Experimentally, BP (cubic, F-43m) at ambient pressure has a density of 2.97 g/cm³ (theoretical density). At the PBEsol level, wurtzite boron phosphide (2 GPa) shows a length of lattice vector a of 3.167 Å, a cell length c of 5.255 Å, a density of 3.039 g cm⁻³, an average distance from each atom to its closest neighbor of 1.945 Å, a minimum distance from P to its nearest neighbors of 1.945 Å and a longest P–X distance (X = first-shell neighbor) of 1.966 Å. According to PET-OMat-S (machine-learned potential), Zn5Sr (space group P6/mmm, #191) has a heat of formation of -0.21 eV per atom. At the LDA level, Hf2CN (space group P4/mmm, #123) shows a DOS near E_F (about ±0.2 eV) of 0.215 states/eV per atom, a mean magnitude of the group velocity on the Fermi surface of 9.133 10⁵ m/s, a Hill-averaged shear modulus G_H of 212.2 GPa, a Young's modulus (Voigt–Reuss–Hill average) of 510.9 GPa, a C11 of 559.1 GPa and a C12 of 189.9 GPa. According to r2SCAN, lanthanum yttrium oxide (LaYO3) (space group Cm, #8) has an average volume per atom of 15.4 Å³ per atom.